DFT results

With r2SCAN+rVV10, we obtain for Tl3MnSe4 (I-43m) a distance to the convex hull of 111 meV per atom, a cohesive energy (E_coh) of 3.08 eV per atom, a total DOS at the Fermi energy of 0.21 per eV per atom, a bare Sommerfeld coefficient of 4.00 mJ/(mol K²), a theoretical density of 7.28 g/cc and a SOC-corrected formation energy of -0.364 eV per atom.
With PBEsol+DMFT, we obtain for the (101) surface plane of L10 VIr (4.4 Å film) an electronic specific heat coefficient of 10.074 mJ/(mol K²).
Calculations on BaFeP (P4/nmm) with PBEsol+DMFT yield an electronic specific heat coefficient of 7.059 mJ/(mol K²).
With r2SCAN+U+rVV10, we obtain for K3Ag2NiCl9 (P-3m1) a distance to the convex hull of 35 meV per atom, a total DOS at the Fermi energy of 0.25 per eV per atom, a bare Sommerfeld coefficient of 8.7 mJ/(mol K²) and a theoretical density of 3.24 g/cc.
With DFT-r2SCAN, we obtain for LaY2Ag3 (P4/mmm) a distance to the convex hull of 5 meV per atom, a cohesive energy (E_coh) of 3.76 eV per atom, a total DOS at the Fermi energy of 0.68 per eV per atom, a bare Sommerfeld coefficient of 9.60 mJ/(mol K²) and a theoretical density of 7.08 g/cc.
With r2SCAN+rVV10, we obtain for non-crystalline As5Se70Te25 (remark: a learned potential made the glass) a vibrational entropy S_vib at 300 K of 5.60 k_B per atom and a phonon zero-point energy of 21.9 meV per atom.
With DFT-r2SCAN, we obtain for La8RuPd2 (C2/m) a distance to the convex hull of 51 meV per atom, a cohesive energy (E_coh) of 4.56 eV per atom, a total DOS at the Fermi energy of 0.96 per eV per atom, a bare Sommerfeld coefficient of 24.9 mJ/(mol K²) and a theoretical density of 6.60 g/cc.
With r2SCAN+rVV10, we obtain for Mg2SiSe4 (I-42m) an isochoric heat capacity CV at T = 50 K of 53.2 J/(mol K), an isochoric heat capacity CV at T = 100 K of 97.3 J/(mol K), an isochoric heat capacity CV at T = 200 K of 141.4 J/(mol K), an isochoric heat capacity CV at T = 298 K of 157.5 J/(mol K), an isochoric heat capacity CV at T = 600 K of 170.1 J/(mol K) and an isochoric heat capacity CV at T = 1000 K of 172.9 J/(mol K).
Calculations on Nb6AlPb (Pm-3) with PBEsol+DMFT yield an electronic specific heat coefficient of 35.032 mJ/(mol K²).
With r2SCAN+U, we obtain for CuMg6CoO8 (P4/mmm) a distance to the convex hull of 27 meV per atom, a total DOS at the Fermi energy of 0.05 per eV per atom, a bare Sommerfeld coefficient of 1.8 mJ/(mol K²) and a theoretical density of 4.40 g/cc.
Calculations on Ru2Br3Cl3 (Pm) with r2SCAN+rVV10 yield a distance to the convex hull of 7 meV per atom, a cohesive energy (E_coh) of 3.33 eV per atom, a total DOS at the Fermi energy of 0.61 per eV per atom, a bare Sommerfeld coefficient of 11.52 mJ/(mol K²) and a theoretical density of 4.69 g/cc.
With DFT-r2SCAN, we obtain for ZrPdAl (Cmcm) a distance to the convex hull of 51 meV per atom, a cohesive energy (E_coh) of 5.21 eV per atom, a total DOS at the Fermi energy of 0.69 per eV per atom, a bare Sommerfeld coefficient of 4.89 mJ/(mol K²) and a theoretical density of 7.03 g/cc.
With r2SCAN+U+rVV10, we obtain for Na3Fe2Br8 (C2/m) a distance to the convex hull of 66 meV per atom, a total DOS at the Fermi energy of 0.41 per eV per atom, a bare Sommerfeld coefficient of 12.6 mJ/(mol K²) and a theoretical density of 3.60 g/cc.
Calculations on GaAl2N3 (C222) with DFT-PBEsol yield a lowest ω_opt(Γ) (< 0 if imaginary) of 192.3 cm⁻¹, a mean coefficient of linear thermal expansion at T = 300 K of 3.307 ppm/°C, a mode-averaged Grüneisen parameter at T = 300 K of 0.791, a molar heat capacity at constant pressure and 300 K of 96.78 J/(mol K) and an entropy at 298.15 K of 73.56 J/(mol K).
Calculations on Ti5C2N3 (Immm) (+3% biaxial strain in the (001) plane) with PBEsol+DMFT yield an electronic specific heat coefficient of 10.03 mJ/(mol K²).
With DFT-r2SCAN, we obtain for Y5Si2Bi (I4/mcm) a distance to the convex hull of 27 meV per atom, a cohesive energy (E_coh) of 4.83 eV per atom, a total DOS at the Fermi energy of 0.69 per eV per atom, a bare Sommerfeld coefficient of 12.96 mJ/(mol K²), a theoretical density of 5.59 g/cc and a SOC-corrected formation energy of -0.787 eV per atom.